Simulation summary

At the DFT-LDA level, CoZn2O3 [Cm] shows a unit cell volume of 134.4 Å³ and a number of formula units Z of 2.
At the PET-OMat-S (machine-learned potential) level, ReO3-type molybdic oxide [Pm-3m, no. 221] shows a unit cell volume of 55.52 Å³, a number of formula units Z of 1 and a volume per atom of 13.88 Å³.
At the DFT (PBEsol) level, YScGa6 [P4/mmm, no. 123] shows a unit cell volume (8 atoms) of 140.7 Å³.
At the MACE-MPA-0+D3(BJ) (machine-learned potential) level, YFBr2 [P63/mmc, no. 194] shows a volume of the conventional unit cell (Z = 2) of 199.1 Å³ and a volume per atom of 24.89 Å³.
At the DFT (PBEsol) level, In4Ga3AlAs8 [P-4m2, no. 115] shows a cell volume V of 406.7 Å³, a number of formula units Z of 1 and a volume per atom of 25.42 Å³.
At the DFT (r2SCAN) level, MgIr7 [Fm-3m, no. 225] shows a cell volume (32 atoms) of 456.0 Å³.
At the DFT-LDA level, PtCu3Sn4 [P2/m, no. 10] shows a volume of the unit cell of 147.3 Å³, a number of atoms in the cell of 8 and a volume per atom of 18.41 Å³.
According to DFT (PBEsol), Ta4MoC5 [R-3m, no. 166] has a cell volume (hexagonal axes) of 324.3 Å³ and a number of formula units Z of 3.
At the DFT (PBEsol) level, In3PAs2 [Imm2, no. 44] shows a unit cell volume (12 atoms) of 326.7 Å³.
At the rev-vdW-DF2 level, HfSn2S2Te3Se [Cm, no. 8] shows a unit cell volume of 515.8 Å³, a number of formula units Z of 2 and a volume per atom of 28.66 Å³.
At the DFT (PBEsol) level, CsCdTlCl6 [P312, no. 149] shows a conventional cell volume (Z = 1) of 305.0 Å³ and a volume per atom of 33.89 Å³.
According to DFT (r2SCAN), La3YB4S12 [Pm] has a cell volume of 471.3 Å³, a number of formula units Z of 1 and a volume per atom of 23.57 Å³.
At the r2SCAN+rVV10 level, zinc-blende gallium(III) antimonide shows a unit-cell volume (8 atoms) of 228.0 Å³ and a volume per atom of 28.50 Å³.
According to SevenNet-l3i5 (machine-learned potential), HgMgS2 [P3m1, no. 156] has a unit cell volume of 100.4 Å³ and a number of formula units Z of 1.
According to DFT (r2SCAN), VTe4 [P4/mcc] has a unit cell volume of 289.2 Å³, a number of formula units Z of 2 and a volume per atom of 28.92 Å³.
According to DFT (r2SCAN), KMn4Ru2Te2 [I4/mmm, no. 139] has a unit cell volume (Z = 2) of 370.6 Å³.
At the DFT (r2SCAN) level, Sr3Sc4O9 [R3, no. 146] shows a unit cell volume (hexagonal axes, 48 atoms) of 657.6 Å³.
According to DFT-LDA, CdBeZn2S4 [P3m1, no. 156] has a cell volume (8 atoms) of 148.3 Å³.
At the HSE12 level, Y2Au2Hg3 [C2/m] shows a unit cell volume of 318.3 Å³ and a number of atoms in the cell of 14.
According to PET-MAD-S 1.6 (machine-learned potential), AgCNS [P63mc] has a unit cell volume of 184.1 Å³ and a number of atoms in the cell of 8.
At the rVV10 level, Ag2TeI6 [P-31m, no. 162] shows a volume of the unit cell of 327.6 Å³ and a number of atoms in the cell of 9.
At the DFT (PBE) level, Rb2BaZnF6 [P4/mmm] shows a unit cell volume (Z = 1) of 213.5 Å³ and a volume per atom of 21.35 Å³.
At the DFT (r2SCAN) level, BaFeS2O8 [P-3m1] shows a volume of the conventional unit cell of 173.4 Å³ and a number of formula units Z of 1.
At the PET-MAD-S 1.6 (machine-learned potential) level, villiaumite (sodium fluoride) shows a unit cell volume (8 atoms) of 97.17 Å³.
According to r2SCAN+rVV10, barium hexafluoronickelate(IV) [R-3m, no. 166] has a cell volume V (hexagonal axes) of 316.4 Å³ and a number of formula units Z of 3.
According to rev-vdW-DF2, YCl2F [P63/mmc] has a volume of the conventional unit cell (8 atoms) of 170.0 Å³ and a volume per atom of 21.25 Å³.
According to DFT (r2SCAN), Y6NiAs2 [P-62m, no. 189] has a unit cell volume of 222.6 Å³, a number of atoms in the cell of 9 and a volume per atom of 24.73 Å³.
At the rev-vdW-DF2 level, Nb2PtS2Se4 [P3m1] shows a cell volume of 188.0 Å³, a number of atoms in the cell of 9 and a volume per atom of 20.89 Å³.
At the DFT (r2SCAN) level, Si2GeP4 [Imma, no. 74] shows a cell volume V (Z = 4) of 496.4 Å³.
According to r2SCAN+rVV10, palladium dichloride [Cm, no. 8] has a volume of the unit cell (Z = 12) of 798.1 Å³ and a volume per atom of 22.17 Å³.
According to PET-OMat-S+D3(BJ) (machine-learned potential), CaSn2O5 [C2/c] has a unit cell volume (Z = 4) of 452.9 Å³ and a volume per atom of 14.15 Å³.
At the DFT (r2SCAN) level, Sc4SbTe3 [P63/mmc, no. 194] shows a conventional cell volume (16 atoms) of 413.0 Å³.